Calculated properties

Within PBE0, a vacancy–hafnium defect pair (v_O–Hf_Ge) in α-quartz germanium dioxide in P3121 is found to have a transition level above valence band (+2/0) of 3.69 eV.